Q: What does r2SCAN+rVV10 give for Ca₅MgSe₆ (C2/m, #12) (at 600 K)?
A: The grain-interior phonon thermal conductivity parallel to a at 100 nm grain size is 2.5 W/(m K), the lattice thermal conductivity along the b axis within a single 100 nm grain is 2.2 W/(m K) and the c-axis lattice thermal conductivity of a single 100 nm grain is 2.4 W/(m K).

Q: What does PBEsol+DMFT at 600 K give for SrNiN (Pnma) (double counting: following, bands: pbesol, kelvin: 600)?
A: The magnetic-ion share of the DMFT DOS at the gap edge where that share is smaller (0 if gapless or if a wide band sets the gap) is 0.00 %.

Task: estimate the PBEsol result for TiV₂CN₂ (I4mm, #107).
Answer: minimum optical phonon frequency ω_min at the Γ point (imaginary modes negative) 195.5 cm-1

Task: estimate the r2SCAN + SOC result for Mg₂InSbN₄ (Pmn2₁, #31).
Answer: intrinsic thermopower at 900 K with a scattering rate proportional to the density of states -815 μV/K

Task: estimate the r2SCAN result for the RhPtGe(110) surface (F-43m, #216) (8.1 Å film).
Answer: density of states within about 0.2 eV of the Fermi energy 0.476 states/eV per atom

Q: What does r2SCAN give for Ni₁₂GeSi₃ (P4/mmm, #123)?
A: The spectral reflectance R(λ) at 450 nm is 60 %, the spectral reflectance R(λ) at 550 nm is 69 %, the spectral reflectance R(λ) at 633 nm is 70 % and the spectral reflectance R(λ) at 650 nm is 70 %.

Q: What does r2SCAN+rVV10 give for Mg₄Te₃Se (P-4m2, #115)?
A: The K/μ is 2.97, the v_l is 4.02 km/s, the shear sound velocity is 1.94 km/s, the mean acoustic wave velocity is 2.18 km/s, the Debye temperature θ_D is 206 K and the minimum lattice thermal conductivity κ_min is 0.44 W/(m K).

Q: What does r2SCAN give for the inner-shell 4f electrons of Pb atoms in lead chloroiodide (Pnma, #62) (reference: lead, in space group 225)?
A: The binding energy with respect to the top of the valence band is 137.01 eV, the XPS chemical shift is 0.11 eV, the initial-state contribution to the binding energy shift is -1.09 eV and the final-state part of the XPS binding energy shift is 1.20 eV.

Q: What does r2SCAN+rVV10 with HSE06 band edges give for BaB₂Se₆ (001) [Cmce]/DyNiSb (110) [F-43m] (remark: 4f levels left out)?
A: The ΔE_v (BaB₂Se₆ relative to DyNiSb) is -1.21 eV and the ΔE_c (BaB₂Se₆ relative to DyNiSb) is 0.952 eV.

Task: estimate the r2SCAN+rVV10 with HSE06 band edges result for Tm on Pb's site in rock-salt PbTe (Fm-3m) (in the growth that favours it most) (remark: further charges may be stable).
Answer: charge-state +1 formation energy (E_F at the VB maximum) -0.68 eV and charge-state 0 formation energy (E_F at the VB maximum) 0.47 eV

Task: estimate the r2SCAN result for W₃As₄ (C2/m, #12).
Answer: average QTAIM charge of W 0.79 e and average QTAIM charge of As -0.59 e

Q: What does r2SCAN give for InAl₃P₄ (P-43m, #215) (remark: signs depend on the cell's orientation)?
A: The piezoelectric tensor component e14 is 0.01 C/m2.

Task: estimate the r2SCAN with HSE06 band edges result for Va_Zr in CaY₂ZrO₆ (R3, #146).
Answer: number of unpaired spins in charge state -3 1 and number of unpaired spins in charge state -4 0.00

Task: estimate the PBEsol+SOC result for TaMnPd₆ (P4/mmm, #123).
Answer: density of states within about 0.2 eV of the Fermi energy 0.338 states/eV per atom, maximum local spin moment 3.942 μ_B and largest single-atom μ_orb (magnitude) 0.018 μ_B

Task: estimate the r2SCAN result for CaAgP (P-62m).
Answer: formation energy from the elements -0.88 eV/atom

Q: What does r2SCAN with HSE06 band edges give for Oᵢ in ε-bismuth sesquioxide (remark: further charges may be stable)?
A: The E(2+/0) - E_VBM is 0.60 eV and the E_CBM - E(2+/0) is 2.68 eV.

Q: What does r2SCAN give for CePt4Ge12 (Im-3)?
A: The abs(m_spin) on Ce (SOC) is 1.00 μ_B.

Q: What does r2SCAN give for CsNdO₂ (P6₃/mmc, #194)?
A: The highest polar LO phonon frequency is 456 cm-1.

In experiments on CoP3 (Im-3), a = 7.707 Å (skutterudite, 298 K).
Task: estimate the r2SCAN result for cobalt triphosphide skutterudite.
Answer: a 7.701 Å

Task: estimate the r2SCAN result for ReGa₃ (P4₂/mnm, #136).
Answer: CIELAB lightness L* 68, a* (CIELAB colour) 1, CIELAB b* -1 and CIELAB chroma C* 1

Q: What does r2SCAN+rVV10 give for Ru₂Si (010) [Pnma] deposited on magnesium scandium sulfide (110) [Fd-3m]?
A: The shortest nearest-neighbour distance across the interface is 2.29 Å and the interfacial dipole energy is 0.44 eV.

Q: What does r2SCAN give for YNi₂Ga (Pmma, #51)?
A: The CIELAB lightness L* is 80, the a* (CIELAB colour) is 2, the CIELAB b* is 3 and the CIELAB chroma C* is 4.

Q: What does PBEsol give for FeRuSi₂ (P4/mmm, #123) (remark: doubtful: the average over energy may be far from the value at the Fermi level itself, and can even change the other way)?
A: The density of states within about 0.4 eV of the Fermi energy is 0.311 states/eV per atom.

Q: What does r2SCAN+rVV10 give for CaAl2Cl8 (I41/acd)?
A: The m*_DOS (electrons) is 0.47 m0, the effective density of states in the conduction band at 300 K is 8.2e+18 cm^-3, the energy difference between the first and second conduction bands is 0.18 eV, the hole effective mass is 5.3 m0, the hole density-of-states effective mass is 7.8 m0 and the effective density of states in the valence band at 300 K is 5.4e+20 cm^-3.